First-principles data

r²SCAN predicts that V<sub>4</sub>Rh<sub>5</sub>Pt<sub>4</sub> [I4/m] has a ΔH<sub>f</sub> of -0.48 eV/atom.
r²SCAN predicts that HfNi<sub>5</sub>P<sub>4</sub> [Immm] has a ΔH<sub>f</sub> of -0.66 eV/atom.
r²SCAN gives FeCo4Al3 [P4/mmm] a ΔH<sub>f</sub> of -0.45 eV/atom.
rev-vdW-DF2 predicts that Ge2Te3 [R-3m] has a ΔH<sub>f</sub> of -0.03 eV/atom.
r2SCAN+U gives AgNiFeF<sub>6</sub> [P-31c] a ΔH<sub>f</sub> of -2.18 eV/atom.
r²SCAN gives NiPd<sub>3</sub>O<sub>8</sub> [C2/m] a ΔH<sub>f</sub> of -0.52 eV/atom.
WC gives MgHg<sub>4</sub>Se<sub>2</sub>Te<sub>3</sub> [I-4m2] a ΔH<sub>f</sub> of -0.38 eV/atom.
r²SCAN gives MgHg2ZnTe4 [R3m] (R3m order with 10% unlike pairs) a ΔH<sub>f</sub> of -0.48 eV/atom.
Experimentally, UO3 (γ) has a formation enthalpy of -1223.8 kJ/mol, or -3.171 eV/atom (298.15 K). r²SCAN predicts that high-pressure uranium trioxide has a ΔH<sub>f</sub> of -3.22 eV/atom.
SevenNet-0 (machine-learned potential) predicts that LaAg2SbO2Se2 [P4mm] has a ΔH<sub>f</sub> of -1.29 eV/atom.
r²SCAN predicts that ZrGe<sub>3</sub>As<sub>4</sub> [R-3m] has a ΔH<sub>f</sub> of -0.12 eV/atom.
PET-MAD-S 1.6 (machine-learned potential) gives In<sub>3</sub>SbTe<sub>6</sub> [Pm] (remark: doubtful: it includes the strain energy of another functional's geometry) a ΔH<sub>f</sub> of -0.34 eV/atom.
r²SCAN gives chromium niobate (CrNbO<sub>4</sub>) [P2/c] a ΔH<sub>f</sub> of -2.67 eV/atom.
r2SCAN+U gives UIn2Br2Cl4 [C2/m, No. 12] a ΔH<sub>f</sub> of -1.49 eV/atom.
r²SCAN gives BeMg3S2Se2 [R3m] a ΔH<sub>f</sub> of -1.39 eV/atom.
r2SCAN+rVV10 predicts that Rb3Cu2AuCl8 [P-3m1] has a ΔH<sub>f</sub> of -1.34 eV/atom.
r²SCAN predicts that Ca2AgGa3 [Fmmm] has a ΔH<sub>f</sub> of -0.50 eV/atom.
HSE predicts that Ba<sub>8</sub>P<sub>4</sub>SO [C2/m] has a ΔH<sub>f</sub> of -1.44 eV/atom.
r²SCAN predicts that NiRh<sub>6</sub>Ir<sub>2</sub> [P-1] has a ΔH<sub>f</sub> of 0.04 eV/atom.
Experimentally, CuS (P63/mmc) has a formation enthalpy of -53.1 kJ/mol (298 K). r²SCAN predicts that orthorhombic copper(II) sulfide [Cmcm] has a ΔH<sub>f</sub> of -0.28 eV/atom.
r²SCAN predicts that Cs2PbF6 [P-3m1] has a ΔH<sub>f</sub> of -2.66 eV/atom.
r²SCAN gives Li4CoH6 [P4/mnc] a ΔH<sub>f</sub> of -0.37 eV/atom.
r²SCAN predicts that Cu2InSe2S [Cc] has a ΔH<sub>f</sub> of -0.47 eV/atom.
GGA-PBEsol gives Pd3In2 [Fddd] a ΔH<sub>f</sub> of -0.35 eV/atom.